formula  symmetry  system  method  result
RbKS  F-43m  -  DFT (r2SCAN)  min. optical phonon freq. at Γ (imag. as negative) 106.6 cm⁻¹
SrRhF₆  R3̄  -  SevenNet-l3i5 (machine-learned potential)  min. optical phonon freq. at Γ (imag. as negative) 93.76 cm⁻¹
ordered Mg₀.₅Cd₀.₅S₀.₂₅Te₀.₇₅  Cm  at 0.5 GPa  DFT (r2SCAN)  min. optical phonon freq. at Γ (imag. as negative) 33.30 cm⁻¹; average high-frequency dielectric constant 5.769; isotropically averaged refractive index n(λ → ∞) 2.402
cubic SnO₂  Pa3̄  [111] axis strained uniaxially by +0.5%  PET-MAD-S 1.6 (machine-learned potential)  min. optical phonon freq. at Γ (imag. as negative) 108.8 cm⁻¹